Bi in Fm-3m by GGA-PBEsol -> volume of the conventional unit cell 120.9 Å³, number of atoms in the cell 4
vulcanite CuTe in Pmmn by r2SCAN+rVV10 -> volume of the conventional unit cell 90.84 Å³, number of atoms in the cell 4, volume per atom 22.71 Å³
YGaBr in P-3m1 by r2SCAN+rVV10 -> volume of the conventional unit cell 154.3 Å³, number of atoms in the cell 6, volume per atom 25.71 Å³
ordered InAs0.5P0.5 in P4/mmm by r2SCAN+D4 -> volume of the conventional unit cell 86.47 Å³, number of atoms in the cell 4
YBiIrSe5 in C2/m by r2SCAN+rVV10 -> volume of the conventional unit cell 1513 Å³, number of formula units Z 8
CsGaS2-mC16 in C2/c by r²SCAN -> volume of the conventional unit cell (16 atoms) 505.1 Å³, volume per atom 31.57 Å³
CaNiAsN in P4/nmm by GGA-PBEsol -> volume of the conventional unit cell (8 atoms) 116.2 Å³
Cd4ZnO5 in R3m by GGA-PBEsol -> volume of the conventional unit cell (hexagonal axes) 455.4 Å³, number of formula units Z 3
CoNiGeSi in P4mm by PET-OMat-S (machine-learned potential) -> volume of the conventional unit cell 49.05 Å³, number of formula units Z 1, volume per atom 12.26 Å³
TlCu3S2 in R-3m by HSE -> volume of the conventional unit cell (hexagonal axes, Z = 3) 449.5 Å³
PbAl2HfO6 in P4/mmm by GGA-PBEsol -> volume of the conventional unit cell (10 atoms) 101.1 Å³
Zr4N3 in Cmmm by r2SCAN-L -> volume of the conventional unit cell (14 atoms) 194.2 Å³